Calculations on CsMnIrH6 (P2_13, #198) with PET-OMat, harmonic, on a structure that the potential relaxed and DFT didn't yield a ratio of the lowest phonon gap's upper edge to its lower (1 if there is no gap) by a learned potential of 1.32, a zero-point energy by a learned potential of 138.5 meV per atom and a vibrational entropy at 298 K by a learned potential of 166.5 J/(mol K).

With r²SCAN+rVV10, we obtain for monoclinic Fe3Se4 (C2/m) an energy above hull of 57 meV/atom, a cohesive energy of 3.99 eV/atom, a states at Fermi level of 0.19 per eV per atom, an unenhanced Sommerfeld coefficient of 3.22 mJ/(mol K²) and a density of 6.07 g/cm³. Experiment gives it a density of 6.52 g/cm³ (monoclinic, pseudo NiAs type, powder, 293 K, X-ray density from cell, neutron diffraction).

With a learned potential, harmonic, at constant volume, without any electrons' part, on a structure that the potential relaxed and DFT didn't, we obtain for Al2TiO5 (C2/c, #15) a harmonic heat capacity at 298 K by a learned potential of 133.6 J/(mol K). As measured, Al2TiO5 (Cmcm) has a heat capacity of 130 J/(mol K) (ceramic, 298 K).

With PET-OMAD-S (machine-learned potential), we obtain for Al6PAs4Sb (Pmm2, #25) a lowest optical phonon at the zone centre (negative if imaginary) of 53.90 cm⁻¹, a mean linear thermal expansion coefficient at 300 K of 2.880 10⁻⁶/K, a mean Grüneisen parameter at 300 K of 0.367, a heat capacity at constant pressure at 300 K of 264.8 J/(mol K) and an entropy at 298.15 K of 346.7 J/(mol K).

Calculations on MoPt2Se3Te3 (P3m1, #156) with PBEsol+DMFT yield an electronic heat capacity coefficient γ of 17.217 mJ/(mol K²).

Calculations on TiNbV2N4 (P4/mmm, #123) (-1% biaxial strain in the (110) plane) with PBEsol+DMFT yield an electronic heat capacity coefficient γ of 48.408 mJ/(mol K²).

With r²SCAN+rVV10, we obtain for melt-quenched amorphous Si–Al–O–N (27.1 at.% Si, 10 at.% Al, 50.3 at.% O and 12.6 at.% N) (remark: a learned potential made the glass) a vibrational entropy at 300 K of 1.54 k_B per atom and a zero-point energy of 103 meV/atom.

Calculations on La2YAg3 (P4/mmm, #123) with r²SCAN yield an energy above hull of 9 meV/atom, a cohesive energy of 3.71 eV/atom, a states at Fermi level of 0.74 per eV per atom, an unenhanced Sommerfeld coefficient of 10.44 mJ/(mol K²) and a density of 7.24 g/cm³.